DFT results

orthorhombic cobalt monoboride (210) grown on cubic copper(100), coincidence cell 3
functional: r2SCAN+rVV10
ideal work of separation: 3.39 J/m²
minimum distance across the interface d_min: 2.00 Å
ΔΦ (film relative to the substrate): 0.849 eV

nickel(001)/rock salt-structured lithium chloride (001) interface
functional: r2SCAN+rVV10
remark: this method failed a lab check: a work of adhesion's change between two substrates
ideal work of separation: 0.550 J/m²
W_adh (upper limit 2 × metal surface energy): 0.554 J/m²
equilibrium wetting angle θeq: 144 deg

CuZn(110)/zircon-structured yttrium phosphate (100) interface
functional: r2SCAN+rVV10
remark: this method failed a lab check: a work of adhesion's change between two substrates
ideal work of separation: 0.61 J/m²
W_adh (upper limit 2 × metal surface energy): 0.61 J/m²
equilibrium wetting angle θeq: 128 deg

tetragonal calcium tungstate (001) grown on tetragonal zirconia(001)
functional: r2SCAN+rVV10
ideal work of separation: 2.18 J/m²
minimum distance across the interface d_min: 2.34 Å
interface dipole: -0.312 eV

Pm-3m PrMg(110) on Pbam Y4C5(100)
functional: r2SCAN+rVV10
ideal work of separation: 1.38 J/m²
minimum distance across the interface d_min: 2.45 Å
ΔΦ (film relative to the substrate): 0.00439 eV

R-3m RbSmS2(10-14) on P-3m1 Tm2O2S(0001), fit 2
functional: r2SCAN+rVV10
ideal work of separation: 0.596 J/m²
minimum distance across the interface d_min: 2.26 Å
interface dipole: -0.477 eV

P21/m HfTe3(001) on Pm-3m KNiF3(110)
functional: r2SCAN+rVV10
remark: this method failed a lab check: work of separation
ideal work of separation: 0.33 J/m²

cubic hafnium oxide (111) grown on rhombohedral bismuth selenide (0001)
functional: r2SCAN+rVV10
ideal work of separation: 0.30 J/m²
minimum distance across the interface d_min: 3.10 Å
interface dipole: 0.10 eV

cubic potassium magnesium hydride (110) grown on cubic lanthanum zirconate (110)
functional: r2SCAN+rVV10
ideal work of separation: 0.724 J/m²
minimum distance across the interface d_min: 2.14 Å
interface dipole: 0.907 eV

Fm-3m TiN(100) on R-3m Sb2Te3(0001)
functional: r2SCAN+rVV10
remark: this method failed a lab check: work of separation
ideal work of separation: 0.61 J/m²

ruthenium aluminide (110)/C-ended ζ-Fe2N-structured ditungsten carbide (110) interface
functional: r2SCAN+rVV10
ideal work of separation: 3.80 J/m²
W_adh (upper limit 2 × metal surface energy): 3.80 J/m²
equilibrium wetting angle θeq: 66.1 deg
metal–substrate distance: 1.79 Å

F-43m BAs(110) on F-43m GaP(110)
functional: r2SCAN+rVV10
ideal work of separation: 1.33 J/m²
minimum distance across the interface d_min: 1.97 Å
interface dipole: 0.412 eV

tin(100)/rock salt-structured niobium nitride (001) interface
functional: r2SCAN+rVV10
ideal work of separation: 1.14 J/m²
W_adh (upper limit 2 × metal surface energy): 1.14 J/m²
equilibrium wetting angle θeq: 23 deg
metal–substrate distance: 2.69 Å

trigonal titanium ditelluride (0001) grown on cubic copper(111)
functional: r2SCAN+rVV10
ideal work of separation: 1.24 J/m²
minimum distance across the interface d_min: 2.52 Å
ΔΦ (film relative to the substrate): 0.124 eV

potassium(110)/ThH2-structured diplatinum silicide (101) interface
functional: r2SCAN+rVV10
ideal work of separation: 1.40 J/m²
W_adh (upper limit 2 × metal surface energy): 0.26 J/m²
equilibrium wetting angle θeq: 0 deg
metal–substrate distance: 2.36 Å

Ru(0001) on GaPO4(01−12) (berlinite structure)
functional: r2SCAN+rVV10
remark: this method failed a lab check: a work of adhesion's change between two substrates
ideal work of separation: 1.31 J/m²
W_adh (upper limit 2 × metal surface energy): 1.31 J/m²
equilibrium wetting angle θeq: 127 deg

orthorhombic strontium hafnate (101) grown on cubic strontium oxide (100)
functional: r2SCAN+rVV10
ideal work of separation: 1.17 J/m²
minimum distance across the interface d_min: 2.20 Å
interface dipole: 2.24 eV

Ga(010) on VN(001) (rock salt structure)
functional: r2SCAN+rVV10
ideal work of separation: 1.29 J/m²
W_adh (upper limit 2 × metal surface energy): 1.29 J/m²
equilibrium wetting angle θeq: 91 deg
metal–substrate distance: 2.39 Å

rhombohedral Bi3Se4(0001) grown on hexagonal zinc sulfide (0001)A [4H polytype]
functional: r2SCAN+rVV10
remark: this method failed a lab check: work of separation
ideal work of separation: 0.664 J/m²

orthorhombic sodium magnesium fluoride (001) grown on cubic holmium oxide (110)
functional: r2SCAN+rVV10
ideal work of separation: 1.04 J/m²
minimum distance across the interface d_min: 2.07 Å
interface dipole: 1.18 eV

orthorhombic lanthanum gallate (001) grown on tetragonal copper gallium diselenide (110), coincidence cell 2
functional: r2SCAN+rVV10
ideal work of separation: 1.22 J/m²
minimum distance across the interface d_min: 1.89 Å
interface dipole: -1.35 eV

tetragonal Ti5Si4(001) grown on orthorhombic ruthenium diantimonide (101)
functional: r2SCAN+rVV10
remark: this method failed a lab check: work of separation
ideal work of separation: 3.26 J/m²

cubic potassium(111) grown on cubic cadmium fluoride (111)
functional: r2SCAN+rVV10
remark: this method failed a lab check: work of separation
ideal work of separation: 0.951 J/m²

lanthanum(111)/α-MoB-structured tungsten monoboride (112) interface
functional: r2SCAN+rVV10
ideal work of separation: 3.17 J/m²
W_adh (upper limit 2 × metal surface energy): 1.70 J/m²
equilibrium wetting angle θeq: 0 deg
metal–substrate distance: 2.22 Å

tetragonal InGaAs2(100) [zincblende (110)] grown on tetragonal Bi2OS2(001)
functional: r2SCAN+rVV10
ideal work of separation: 0.500 J/m²
minimum distance across the interface d_min: 2.76 Å
interface dipole: 0.276 eV

cubic lead fluoride (110) grown on tetragonal bismuth oxyiodide (001)
functional: r2SCAN+rVV10
ideal work of separation: 0.216 J/m²
minimum distance across the interface d_min: 3.41 Å
interface dipole: 0.0597 eV

Au(111) on Nb2O5(110) (B-type pentoxide structure)
functional: r2SCAN+rVV10
remark: this method failed a lab check: a work of adhesion's change between two substrates
ideal work of separation: 0.680 J/m²
W_adh (upper limit 2 × metal surface energy): 0.682 J/m²
equilibrium wetting angle θeq: 116 deg

cubic PrCd(100) grown on trigonal SrMg2As2(0001), coincidence cell 2
functional: r2SCAN+rVV10
remark: this method failed a lab check: work of separation
ideal work of separation: 1.30 J/m²

Im-3m Mo(110) on P63mc AlN(10-10), fit 2
functional: r2SCAN+rVV10
remark: this method failed a lab check: work of separation
ideal work of separation: 2.95 J/m²

tetragonal barium hydride chloride (001) grown on orthorhombic Sr3SiO(010)
functional: r2SCAN+rVV10
ideal work of separation: 0.53 J/m²
minimum distance across the interface d_min: 2.48 Å
interface dipole: -0.31 eV

aluminum(001)/Ti-ended aluminium diboride-structured titanium diboride (0001) interface
functional: r2SCAN+rVV10
ideal work of separation: 4.26 J/m²
W_adh (upper limit 2 × metal surface energy): 2.39 J/m²
equilibrium wetting angle θeq: 0 deg
metal–substrate distance: 2.17 Å

rhombohedral nickel(II) sulfide (02-21) grown on tetragonal Ca2ZnN2(001)
functional: r2SCAN+rVV10
remark: this method failed a lab check: work of separation
ideal work of separation: 1.18 J/m²